Simulation summary

Cu2ZnTiSe4 in I-4, temperature: 300 by Boltzmann equation in PET-MAD, on a structure that the potential relaxed and DFT didn't → mean LTC at room temperature (phonon Boltzmann equation, machine-learned force field) 3.47 W/m-K, largest eigenvalue of the κ_l tensor at room temperature (MLIP + BTE) 3.49 W/m-K, lowest directional lattice thermal conductivity at room temperature from the Boltzmann transport equation with a machine-learning interatomic potential 3.46 W/m-K, max/min LTC anisotropy at room temperature (MLIP-BTE) 1.01, average isotopically pure lattice thermal conductivity at room temperature (BTE, machine-learning potential) 3.50 W/m-K, mean relative phonon linewidth at room temperature (BTE, machine-learning potential) 3.1 %
Rb2AlF5 in P4/mmm by r2SCAN → ρ 3.37 g cm⁻³, decomposition energy ΔE_d (compound minus competing phases) -13 meV/atom, E_coh 4.70 eV atom⁻¹
TiSiC2 in R3m, +1% biaxial strain in the (0001) plane by PET-MAD-S 1.6+D3(BJ) (machine-learned potential) → strain energy E_s 2.897 meV/atom, direction-averaged in-plane stress σ_ip (positive for tension) 4.000 GPa
Fe7Co9 in Pm-3m by r2SCAN → site magnetic moment (max.) 3.08 μ_B, magnetisation μ_0M 2.41 T, Fermi-level spin polarization magnitude 58 %, min(E_non-FM) − E_FM 73 meV per magnetic atom